Computed values

Compound & Space group & Functional & Result \\
\hline
Li6LaAs3 & Pnma & r2SCAN & cell volume (40 atoms) 729.6 Å³; volume per atom 18.24 Å³ \\
paraguanajuatite (Bi2Se3) & - & PBE+D3(BJ) & cell volume V (hexagonal axes) 421.3 Å³; number of atoms in the cell 15 \\